W3VSi8 (#10) by PET-OMAD-S (machine-learned potential) => unit-cell volume (Z = 1) 158.1 Å³
Pb2Cl3F (#132) by HSE06 => unit-cell volume 311.9 Å³, number of formula units Z 2
Ba3Sr4Ge13 (#11) by r2SCAN => unit-cell volume 1080 Å³, number of formula units Z 2
Zn2In2GaGe (#1) by PET-OMAD-S (machine-learned potential) (remark: doubtful) => unit-cell volume 117.2 Å³, number of formula units Z 1
Th2OsGe (#11) by r2SCAN+rVV10 => unit-cell volume (8 atoms) 196.6 Å³
Na5LuW4O16 (#88) by r2SCAN => unit-cell volume 1450 Å³, number of atoms in the cell 104
Kr (Im-3m) by rVV10 => unit-cell volume (2 atoms) 85.46 Å³
SrAu4P2 (#166) by HISS => unit-cell volume (hexagonal axes, Z = 3) 416.1 Å³
K4Nb2S11 (Pca21) by MS2 => unit-cell volume 1812 Å³, number of formula units Z 4, volume per atom 26.65 Å³
Co2NiCu (#8) by MACE-MPA-0 (machine-learned potential) => unit-cell volume 89.59 Å³, number of formula units Z 2
PbHg2F6 (#150) by r2SCAN => unit-cell volume 128.3 Å³, number of formula units Z 1
VMo2P3 (R32) by PBEsol => unit-cell volume (hexagonal axes) 247.8 Å³, number of formula units Z 3
Sc3Mn2Pd4Pb6 (#71) by PBE => unit-cell volume (30 atoms) 663.9 Å³
AgHTe (#11) by r2SCAN => unit-cell volume (6 atoms) 129.7 Å³
Zr6GeP2 (P-62m) by HSE06 => unit-cell volume (Z = 1) 171.2 Å³, volume per atom 19.03 Å³
Cs2KLa3Te6 (#12) by PBEsol => unit-cell volume (Z = 2) 974.6 Å³, volume per atom 40.61 Å³
PbBi2MgTi2O9 (#1) by HSEsol => unit-cell volume 195.8 Å³, number of atoms in the cell 15, volume per atom 13.05 Å³
RbScC2S6 (#148) by MACE-MPA-0 (machine-learned potential) (remark: doubtful: it relaxed to a cell whose proportions differ from the given one's by over 8%) => unit-cell volume (hexagonal axes) 737.6 Å³, number of formula units Z 3, volume per atom 24.59 Å³
LiGaTeS (#24) by r2SCAN => unit-cell volume 391.7 Å³, number of atoms in the cell 16, volume per atom 24.48 Å³
Ba2ThZrO6 (P4/mbm) by r2SCAN => unit-cell volume (20 atoms) 330.0 Å³
Ge32AsSe31 (Pm-3m) by r2SCAN => unit-cell volume 1410 Å³, number of atoms in the cell 64, volume per atom 22.03 Å³
NiCuPb2 (#164) by HSE06 => unit-cell volume (4 atoms) 78.52 Å³
Mo2GaC (#160) by r2SCAN => unit-cell volume (hexagonal axes) 157.6 Å³, number of formula units Z 3, volume per atom 13.13 Å³
Ba2Ti2O5 (#47) by MACE-MPA-0 (machine-learned potential) => unit-cell volume (9 atoms) 133.0 Å³